According to r2SCAN + spin-orbit coupling, electrons in Ba3Al2S6 [C2/c] has a Seebeck coefficient at 300 K (doping 1e+18 per cm³) of -603 μV/K, a Seebeck coefficient at 300 K (doping 1e+19 per cm³) of -405 μV/K, a Seebeck coefficient at 300 K (doping 1e+20 per cm³) of -213 μV/K and a Seebeck coefficient at 300 K (doping 1e+21 per cm³) of -65 μV/K.